ZnMo<sub>2</sub>O<sub>4</sub> [Fd-3m, no. 227], start: r²SCAN by spin-polarised G0W0@r2SCAN (with PBEsol+U's spin-orbit coupling added) → r2SCAN+G0W0 band gap with SOC 1.99 eV, splitting between majority- and minority-spin CBMs in r²SCAN-based G0W0 with spin-orbit interaction 0.00 eV, E(lowest empty d) − E<sub>CBM</sub> (G₀W₀/r²SCAN + SOC) 0.00 eV